| formula | method | remark | valence offset (film less substrate) [eV] | conduction offset (film less substrate) [eV] |
|---|---|---|---|---|
| CsF (100) [Fm-3m] covered by PbS (100) [Fm-3m], lattice match 2 | r²SCAN+rVV10 with HSE06 band edges | - | 3.42 | -3.48 |
| Al₂O₃ (01-12) [R-3c] covered by SiO₂ (001) [I-42d] | r²SCAN+rVV10 with HSE06 band edges | - | -0.855 | -1.22 |
| Fm-3m KCl(100) on Cmcm CaSO4(010) | r²SCAN+rVV10 with HSE06 band edges | - | 1.07 | -0.549 |
| GaSe (0001) [P-6m2] covered by Ho₂O₂Se (0001) [P-3m1] | r²SCAN+rVV10 with HSE06 band edges | 4f levels left out | 1.09 | 2.27 |
| P-3m1 Er2O2Se(01-11) on P-3m1 Ho2O2Se(01-11) | r²SCAN+rVV10 with HSE06 band edges | 4f levels left out | 0.0382 | 0.0496 |
| NbRuSb (110) [F-43m] covered by Xe (110) [Fm-3m], lattice match 3 | r²SCAN+rVV10 with HSE06 band edges | - | -4.07 | 1.90 |
| MgF₂ (100) [P4₂/mnm] covered by ZnSnF₆ (11-20) [R-3] | r²SCAN+rVV10 with HSE06 band edges | - | 0.237 | -3.07 |
| Si₃N₄ (10-10) [P31c] covered by CuGaS₂ (101) [I-42d] | r²SCAN+rVV10 with HSE06 band edges | - | 0.240 | -3.72 |
| Cu₂ZnGeSe₄ (101) [I-42m] covered by ZnTe (110) [F-43m] | r²SCAN+rVV10 with HSE06 band edges | - | 0.04 | 1.28 |
| P-4m2 CdZnTe2(100) [zincblende (110)] on P-43m Cu3VSe4(110) | r²SCAN+rVV10 with HSE06 band edges | - | 0.0151 | -0.152 |
| AgGaS₂ (110) [I-42d] covered by NaCl (100) [Fm-3m], lattice match 2 | r²SCAN+rVV10 with HSE06 band edges | - | -2.18 | 2.24 |
| P4/nmm BiOI(001) on P4/nmm NdSF(001) | r²SCAN+rVV10 with HSE06 band edges | 4f levels left out | -0.789 | -0.832 |